r2SCAN with HSE06 band edges predicts that H vacancy in KH3Se2O8 (P21/c) (site 4e at 0.23 0.57 0.5) has a zero-phonon line for electron capture in charge state 0 of 4.19 eV, a reorganization energy for electron capture by the q = 0 defect of 2.13 eV, an average phonon energy ⟨ħω⟩ for electron trapping at a defect of charge 0 of 83 meV, a classical barrier height Eb for radiationless electron capture at defect charge 0 of 0.50 eV, a peak photon energy emitted if electron capture by the 0 charge state is radiative of 2.06 eV and a FWHM at 300 K of the luminescence from electron capture by a centre of charge 0 of 1.03 eV.

r2SCAN with HSE06 band edges gives the point defect F_O in Li8Nb2O9 (P-1) (2i site at (0.02, 0.36, 0.86)) (remark: further charges may be stable) a zero-phonon line energy E_ZPL for capture of a hole by the defect with charge 0 of 3.97 eV, a lattice relaxation energy for hole capture by the 0 charge state of 1.11 eV, an average vibrational quantum for hole capture by a center of charge 0 of 84 meV, a lower-bound estimate of the Huang–Rhys parameter S for hole trapping in charge state 0 of 13.3 and a luminescence band maximum for radiative capture of a hole by the defect with charge 0 of 2.85 eV.

r2SCAN with HSE06 band edges predicts that the point defect Mn_Sr in α-SrCN2 (remark: further charges may be stable) has a zero-phonon line for electron capture in charge state +1 of 3.53 eV, a reorganization energy for electron capture by the q = +1 defect of 1.26 eV, an average phonon energy ⟨ħω⟩ for electron trapping at a defect of charge +1 of 74 meV, a lower limit of the Huang-Rhys parameter for electron capture at q = +1 of 17.0, a classical barrier height Eb for radiationless electron capture at defect charge +1 of 1.02 eV and a peak photon energy emitted if electron capture by the +1 charge state is radiative of 2.26 eV.

r2SCAN with HSE06 band edges predicts that Ca on Ga's site in Ca6GaN5 (P63/mcm) has a zero-phonon line for electron capture in charge state 0 of 0.81 eV, a reorganization energy for electron capture by the q = 0 defect of 0.51 eV, an average phonon energy ⟨ħω⟩ for electron trapping at a defect of charge 0 of 46 meV, a lower limit of the Huang-Rhys parameter for electron capture at q = 0 of 11.0 and a classical barrier height Eb for radiationless electron capture at defect charge 0 of 0.04 eV.

r2SCAN with HSE06 band edges gives the point defect Sb_Sn in Sr4Hf3SnO12 (P-1) a zero-phonon line energy E_ZPL for capture of a hole by the defect with charge -1 of 4.00 eV, a lattice relaxation energy for hole capture by the -1 charge state of 1.14 eV, an average vibrational quantum for hole capture by a center of charge -1 of 74 meV, a lower-bound estimate of the Huang–Rhys parameter S for hole trapping in charge state -1 of 15.4 and a luminescence band maximum for radiative capture of a hole by the defect with charge -1 of 2.86 eV.

HSE predicts that the point defect Sn_Mo in 2H-MoS2 has a zero-phonon line energy E_ZPL for capture of a hole by the defect with charge -2 of 1.01 eV, a lattice relaxation energy for hole capture by the -2 charge state of 0.05 eV, a luminescence band maximum for radiative capture of a hole by the defect with charge -2 of 0.96 eV and a spectral width of the emission at T = 300 K (h⁺ capture, initial q = -2) of 0.12 eV.

r2SCAN+rVV10 with HSE06 band edges predicts that the point defect F_Se in Ge4Se9 (Pca2_1) (on the 4a site, fractional coordinates 0.15, 0.34, 0.48) has a zero-phonon line for electron capture in charge state 0 of 1.23 eV, a reorganization energy for electron capture by the q = 0 defect of 0.58 eV, an average phonon energy ⟨ħω⟩ for electron trapping at a defect of charge 0 of 24 meV, a lower limit of the Huang-Rhys parameter for electron capture at q = 0 of 23.6, a classical barrier height Eb for radiationless electron capture at defect charge 0 of 0.19 eV and a peak photon energy emitted if electron capture by the 0 charge state is radiative of 0.66 eV.

r2SCAN with HSE06 band edges gives Pr vacancy in NaPrO2 (I41/amd) a zero-phonon line for electron capture in charge state -2 of 2.76 eV, a reorganization energy for electron capture by the q = -2 defect of 0.98 eV, an average phonon energy ⟨ħω⟩ for electron trapping at a defect of charge -2 of 46 meV, a lower limit of the Huang-Rhys parameter for electron capture at q = -2 of 21.4, a classical barrier height Eb for radiationless electron capture at defect charge -2 of 0.81 eV and a peak photon energy emitted if electron capture by the -2 charge state is radiative of 1.78 eV.

r2SCAN with HSE06 band edges gives the point defect Si_B in CuBSeS (Cc) a zero-phonon line energy E_ZPL for capture of a hole by the defect with charge -1 of 1.76 eV, a lattice relaxation energy for hole capture by the -1 charge state of 0.41 eV, an average vibrational quantum for hole capture by a center of charge -1 of 25 meV, a lower-bound estimate of the Huang–Rhys parameter S for hole trapping in charge state -1 of 16.4, a classical hole capture barrier (q = -1) of 1.13 eV and a luminescence band maximum for radiative capture of a hole by the defect with charge -1 of 1.36 eV.

HSE predicts that C on O's site in BaSi4O9 (P-6c2) (site 6k at 0.4 0.26 0.25) (remark: further charges may be stable) has a zero-phonon line for electron capture in charge state 0 of 3.26 eV, a reorganization energy for electron capture by the q = 0 defect of 1.59 eV, an average phonon energy ⟨ħω⟩ for electron trapping at a defect of charge 0 of 74 meV, a lower limit of the Huang-Rhys parameter for electron capture at q = 0 of 21.5, a classical barrier height Eb for radiationless electron capture at defect charge 0 of 0.44 eV and a peak photon energy emitted if electron capture by the 0 charge state is radiative of 1.67 eV.

r2SCAN with HSE06 band edges predicts that the point defect V_As in Ca2BiO2(AsO4) (Cmc2_1) (remark: further charges may be stable) has a zero-phonon line for electron capture in charge state -2 of 2.36 eV, a reorganization energy for electron capture by the q = -2 defect of 0.85 eV, an average phonon energy ⟨ħω⟩ for electron trapping at a defect of charge -2 of 63 meV, a lower limit of the Huang-Rhys parameter for electron capture at q = -2 of 13.6, a classical barrier height Eb for radiationless electron capture at defect charge -2 of 0.68 eV and a peak photon energy emitted if electron capture by the -2 charge state is radiative of 1.52 eV.

r2SCAN+rVV10 with HSE06 band edges gives the point defect Co_W in 2H-WSe2 a zero-phonon line energy E_ZPL for capture of a hole by the defect with charge -1 of 0.76 eV, a lattice relaxation energy for hole capture by the -1 charge state of 0.07 eV, a luminescence band maximum for radiative capture of a hole by the defect with charge -1 of 0.69 eV and a spectral width of the emission at T = 300 K (h⁺ capture, initial q = -1) of 0.14 eV.